DFT results

We ran MACE-MPA-0 (machine-learned potential) on YMnBi2 [I4/mmm] and found that its unit cell volume (16 atoms) is 413.8 Å³.
We ran r²SCAN+rVV10 on HfRhCuSi$_2$ [I$\bar{4}$m2, tetragonal] and found that its unit cell volume (10 atoms) is 144.0 Å³.
We ran r2SCAN on CuCN$_2$ [R$\bar{3}$m, rhombohedral] and found that its unit cell volume (hexagonal axes, 12 atoms) is 121.0 Å³.
We ran r²SCAN+D4 on Sc$_3$Ta$_2$S$_{10}$ [C2/m, monoclinic] and found that its unit cell volume is 638.1 Å³, its number of formula units Z is 2 and its volume per atom is 21.27 Å³.
When C$_{18}$H$_{10}$Cl$_2$O$_2$S$_2$ [P$\bar{1}$, triclinic] is calculated with MACE-MPA-0+D3(BJ) (machine-learned potential), the unit cell volume (34 atoms) is 400.3 Å³.
When Cs$_2$Hg(NO$_3$)$_2$ [C2/m, monoclinic] is calculated with r2SCAN, the unit cell volume (22 atoms) is 465.3 Å³ and the volume per atom is 21.15 Å³.
We ran PET-OMat-S (machine-learned potential) on TiCu$_7$ [Fm$\bar{3}$m, cubic] and found that its unit cell volume (Z = 4) is 403.0 Å³.
When TiBeSi [P6$_3$/mmc, hexagonal] is calculated with r2SCAN, the unit cell volume (12 atoms) is 151.1 Å³.